Pd4Au4Ge [I4/mmm]
functional: GAM
density of states within about 0.2 eV of the Fermi level: 0.404 states/eV per atom